mercuric sulfide (HgS) (space group Pmmn, No. 59), (100) face, film 8.4 angstroms in thickness / HSE / average nearest-neighbor distance 2.487 Å / extent of the slab's atomic coordinates along the surface normal 6.770 Å / shortest interatomic distance 2.454 Å
Lu2MoO6 (space group I-42m), (101) surface, 11.6 Å film / HSE / average nearest-neighbor distance 1.930 Å / extent of the slab's atomic coordinates along the surface normal 10.41 Å / shortest interatomic distance 1.683 Å
α-Bi2SeO5 (space group Aem2), +4.5% biaxial strain in the (001) plane, other dimensions held / r2SCAN+D3(BJ) / average nearest-neighbor distance 1.932 Å / d_min(Se–first shell) 1.695 Å / maximum distance from Se to its first-shell neighbors 1.726 Å
Cd2LaRh (space group Cmcm), on the lattice of Mg2LaRh / GGA-PBEsol / average nearest-neighbor distance 2.826 Å / mean Cd-site bond distance (CN = 12) 3.186 Å
Sr2CuZn (space group Amm2, No. 38), at the lattice parameters of Sr2IrZn / r²SCAN / average nearest-neighbor distance 2.833 Å / mean Cu-site bond distance (CN = 2) 2.493 Å